Simulation summary

## Li2WF6 [P42/mnm, no. 136]
r2SCAN+U results
θ_CW: 0.85 K

## NaBi2TaO6 [R3, no. 146], R3 ordered phase, 46% dissimilar pairs
MACE-MPA-0 (machine-learned potential) results
ΔH_f: -2.04 eV/atom